Calculated properties

formula, space group, method, abs(ΔEf(RPA) − ΔEf(DFT)) [eV/atom]
HfRh3, Pm-3m, derived from ABINIT (r2SCAN) and from the RPA on formation and cohesion (on r2SCAN's orbitals), 0.051